First-principles data

tetragonal CrMoO<sub>4</sub>F(101) surface (P4/nmm), terminated by a half layer of Cr<sub>2</sub>O<sub>4</sub> over Mo | r2SCAN+U | unoccupied surface-state position below the conduction band edge 0.93 eV | direction-averaged surface stress (tensile positive) 0.4 N/m
Y3Si2O8Cl (Pnma), (010) surface, ending in half a plane of YCl over O | r2SCAN | unoccupied surface-state position below the conduction band edge 0.47 eV | direction-averaged surface stress (tensile positive) 0.6 N/m
orthorhombic Mg<sub>2</sub>PN<sub>3</sub>(100) surface (Cmc2<sub>1</sub>), terminated by Mg over N | r2SCAN | unoccupied surface-state position below the conduction band edge 1.59 eV | direction-averaged surface stress (tensile positive) 2.0 N/m
fluorite-type CoF<sub>2</sub>(111) surface, terminated by F over Co | r2SCAN+U | unoccupied surface-state position below the conduction band edge 0.15 eV | direction-averaged surface stress (tensile positive) 3.3 N/m